formula & space group & functional & distance to the convex hull [meV atom⁻¹] & E$_{coh}$ per atom [eV atom⁻¹] & ρ [g cm⁻³] \\
\hline
triclinic C$_{12}$H$_{12}$Cl$_4$N$_2$Pd & No. 2 & r²SCAN+rVV10 & 179 & 4.72 & 2.06 \\